Computed values

Q: What does the Bethe-Salpeter equation (on r2SCAN's bands) give for monoclinic TaLi₅O₅ (C2/m)?
A: The BSE-calculated electron–hole binding energy of the lowest-lying spin-singlet exciton is 1.228 eV, the total oscillator strength of the lowest bright exciton is 0.29 per nm³, the polarization-maximized oscillator strength of the lowest bright excitonic transition is 0.9 per nm³ and the energy of the lowest singlet exciton relative to the lowest triplet is 128.2 meV.

Task: estimate the the Bethe-Salpeter equation (on r2SCAN's bands) result for triclinic AgNa₅P₆O₁₈ (P1) (gap: G0W0).
Answer: BSE-calculated electron–hole binding energy of the lowest-lying spin-singlet exciton 2.295 eV, E(first non-dark singlet) − E(S1) 0.000 meV and energy of the lowest singlet exciton relative to the lowest triplet 557.6 meV